DFT results

With DFT-r2SCAN, we obtain for the 99Ru Mössbauer spectrum of half-Heusler VRuSb an isomer shift against Ru metal (Ru) of -0.16 mm/s and a quadrupole coupling (Ru) of 0.00 mm/s. With DFT-r2SCAN, we obtain for the 99Ru Mössbauer spectrum of CeRu₂Ge₂ (space group I4/mmm) an isomer shift against Ru metal (Ru) of -0.44 mm/s, a quadrupole coupling (Ru) of 0.25 mm/s, a field gradient Vzz (Ru) of 3.24 ×10²¹ V/m² and a field gradient's asymmetry (Ru) of 0.00.